First-principles data

| Crystal | Space group | Functional | Remark | Magnetic moment per formula unit [μB] |
|---|---|---|---|---|
| Y2CoNi | P4/mmm | DFT-HSE06 | another spin order may be lower | 0.99 |
| Na2H4NiSe2O10 | P-1 | DFT-PBE | other calculations of this phase find no net moment | 2.00 |
| NiSe$_{2}$Zr | No. 156 | r2SCAN+rVV10 | - | 0.00 |
| Cu₂Pt₅NaK | R3̄m, rhombohedral | DFT-r2SCAN | - | 0.00 |
| L12 Ir$_{3}$Zr | No. 221 | DFT-r2SCAN | - | 0.00 |
| CrO$_{4}$W | No. 65 | r2SCAN+U | - | 4.00 |
| AgAs$_{2}$CoO$_{7}$ | No. 4 | DFT-r2SCAN | another spin order may be lower | 3.42 |
| In₂AlGaMn₂ | P4mm, tetragonal | DFT (LDA) | not the ground state; doubtful: the result may owe much to the strain of another method's geometry | 6.15 |
| NiSi$_{16}$Zr$_{15}$ | No. 8 | DFT-r2SCAN | - | 0.00 |
| B$_{5}$Cr$_{3}$Mg$_{4}$ | No. 12 | DFT-PBE | - | 0.00 |
| CoMnPd$_{3}$Pt$_{3}$ | No. 115 | PW91 | another spin order may be lower | 7.44 |
| CaLa2CoO6 | R-3 | r2SCAN+rVV10 | the magnetic order is undecided | 1.0 |
| AlFe$_{2}$Re | No. 216 | DFT-PBEsol | another spin order may be lower | 2.79 |
| CoPdAg2In | P3m1 | mBEEF | another spin order may be lower | 2.06 |
| Cl$_{2}$GeSe | No. 52 | r2SCAN+rVV10 | - | 0.00 |
| ZrPd15In4 | P4/mmm | DFT-r2SCAN | - | 0.00 |
| cubic cesium tin trichloride | - | HSEsol | - | 0.00 |
| CCrHfN | No. 160 | DFT-PBEsol | not the ground state | 2.24 |
| FePdPt$_{2}$ | No. 47 | DFT-r2SCAN | another spin order may be lower | 4.32 |
| O$_{3}$TiY | No. 167 | DFT-PBE | another spin order may be lower | 1.00 |
| MgAu2P2S6 | C2 | r2SCANh | - | 0.00 |
| X2-scandium oxyorthosilicate | - | PBE0 | - | 0.00 |
| Cu$_{2}$FePd | No. 119 | DFT (LDA) | another spin order may be lower | 3.18 |
| Ag$_{2}$AsHg$_{2}$InSe$_{6}$ | No. 8 | BEEF-vdW | - | 0.00 |
| ScCo2 | Fd-3m | DFT (LDA) | - | 0.00 |
| MnNiS2O8 | P-3m1 | PBEsol+U | another spin order may be lower | 7.00 |
| As$_{2}$BeMn$_{3}$Zr$_{3}$ | No. 189 | DFT-r2SCAN | - | 7.66 |
| AlCo$_{6}$Ga$_{3}$Sr$_{2}$ | No. 187 | DFT-PBEsol | another spin order may be lower | 4.46 |
| Ag$_{3}$Al$_{5}$Se$_{9}$ | No. 33 | r2SCAN+rVV10 | - | 0.00 |
| UB2C | R-3m | DFT-PBE | - | 1.79 |
| WRe2B6 | Cmcm | DFT-r2SCAN | - | 0.00 |
| BaMn$_{2}$O$_{14}$P$_{4}$ | No. 2 | r2SCAN+U | - | 0.00 |